DFT results

compound & functional & remark & static relative permittivity ε$_{r}$ \\
\hline
amorphous Si44Ge16Se26Te14 & r2SCAN & a learned potential made the glass & 13.439 \\
non-crystalline Al$_{2}$O$_{3}$–TiO$_{2}$ (36.1 mol% Al$_{2}$O$_{3}$, 63.9 mol% TiO$_{2}$) & r2SCAN & a learned potential made the glass & 16.806 \\
amorphous Sn50In25Zn25 oxide & r2SCAN & a learned potential made the glass & 15.714 \\
non-crystalline Hf$_{0.59}$Si$_{0.26}$Sc$_{0.15}$O$_{0.9}$N$_{0.68}$ & r2SCAN & a learned potential made the glass & 18.016 \\
non-crystalline SiO$_{2}$–Al$_{2}$O$_{3}$–B$_{2}$O$_{3}$–CaO (66.7 mol% SiO$_{2}$, 12.1 mol% Al$_{2}$O$_{3}$, 9.1 mol% B$_{2}$O$_{3}$, 12.1 mol% CaO) & r2SCAN & a learned potential made the glass & 5.71 \\
non-crystalline Te$_{56}$Si$_{44}$ & r2SCAN & a learned potential made the glass & 10.797 \\
amorphous As31Ge30Se39 & r2SCAN & a learned potential made the glass & 12.948 \\
non-crystalline GeO$_{2}$–SiO$_{2}$–La$_{2}$O$_{3}$ (58.8 mol% GeO$_{2}$, 28.2 mol% SiO$_{2}$, 13 mol% La$_{2}$O$_{3}$) & r2SCAN & a learned potential made the glass & 9.774 \\
non-crystalline Se$_{37}$Ge$_{35}$As$_{28}$ & r2SCAN & a learned potential made the glass & 16.218 \\
non-crystalline Ta$_{2}$O$_{5}$–HfO$_{2}$–ZrO$_{2}$ (37 mol% Ta$_{2}$O$_{5}$, 34.2 mol% HfO$_{2}$, 28.8 mol% ZrO$_{2}$) & r2SCAN & a learned potential made the glass & 19.2 \\